First-principles data

We ran HSE06 with spin–orbit coupling on electrons in Ca1 Nb2 O11 P2 (C2/c) and found that its absolute Seebeck coefficient S(T = 600 K) at doping level N = 1e+18 cm⁻³ is -738 μV K⁻¹, its absolute Seebeck coefficient S(T = 600 K) at doping level N = 1e+19 cm⁻³ is -540 μV K⁻¹, its absolute Seebeck coefficient S(T = 600 K) at doping level N = 1e+20 cm⁻³ is -342 μV K⁻¹ and its absolute Seebeck coefficient S(T = 600 K) at doping level N = 1e+21 cm⁻³ is -151 μV K⁻¹. We ran HSE06 with spin–orbit coupling on electrons in Se5 Zr1 (Cmcm) and found that its absolute Seebeck coefficient S(T = 600 K) at doping level N = 1e+18 cm⁻³ is -43 μV K⁻¹, its absolute Seebeck coefficient S(T = 600 K) at doping level N = 1e+19 cm⁻³ is -195 μV K⁻¹, its absolute Seebeck coefficient S(T = 600 K) at doping level N = 1e+20 cm⁻³ is -133 μV K⁻¹ and its absolute Seebeck coefficient S(T = 600 K) at doping level N = 1e+21 cm⁻³ is -29 μV K⁻¹.